Q: What does r2SCAN+rVV10 give for hexagonal TlBaLaCl6 [P-6]?
A: The magnetic moment is 0.00 μB per formula unit.